formula & symmetry & case & method & S at carrier concentration 1e+18 cm⁻³ and T = 600 K [uV/K] & S at carrier concentration 1e+19 cm⁻³ and T = 600 K [uV/K] & S at carrier concentration 1e+20 cm⁻³ and T = 600 K [uV/K] & S at carrier concentration 1e+21 cm⁻³ and T = 600 K [uV/K] \\
\hline
RhSb$_2$ & P2$_1$/c & hole transport & HSE06+SOC & 42 & 143 & 192 & 79 \\